DFT results

DFT (r2SCAN) predicts that monoclinic Sn2CoLa4 [P2_1/m] has a cell volume V of 437.1 Å³, a number of formula units Z of 2 and a volume per atom of 31.22 Å³.

DFT (r2SCAN) gives monoclinic sodium tungstate (Na2WO4) [C2/c] a conventional cell volume (28 atoms) of 399.0 Å³.

DFT (r2SCAN) predicts that BaCaTi2O6 [I-42m] has a cell volume V (20 atoms) of 241.0 Å³.

DFT-PBE predicts that Cs3Ca2H6 [I4/mmm] has a volume of the unit cell (22 atoms) of 545.6 Å³.

DFT (LDA) gives rhombohedral BaSbH [R3m] a volume of the unit cell (hexagonal axes, Z = 3) of 252.3 Å³ and a volume per atom of 28.04 Å³.

DFT (r2SCAN) predicts that monoclinic SrSiP2O8 [C2/m] has a cell volume of 279.8 Å³ and a number of formula units Z of 2.

r2SCAN+rVV10 gives trigonal Ni9LaCa5 [P31m] a unit cell volume of 332.1 Å³ and a number of atoms in the cell of 15.

DFT (r2SCAN) predicts that rhombohedral Al8ScCa3 [R3m] has a unit cell volume (hexagonal axes, 36 atoms) of 731.2 Å³.

DFT (r2SCAN) predicts that rhombohedral MnNa2Cl6 [R-3] has a unit cell volume (hexagonal axes, 27 atoms) of 636.4 Å³ and a volume per atom of 23.57 Å³.

r2SCAN+rVV10 predicts that EuMg5Bi2Sb2 [P-3m1] has a conventional cell volume (10 atoms) of 283.3 Å³.

GFN1-xTB (tight binding) predicts that cubic tungsten diselenide (WSe2) [Pa-3] has a cell volume V of 231.3 Å³, a number of atoms in the cell of 12 and a volume per atom of 19.27 Å³.

DFT (r2SCAN) predicts that orthorhombic Sn3Nb12Ta [Pmmm] has a unit cell volume (16 atoms) of 296.8 Å³.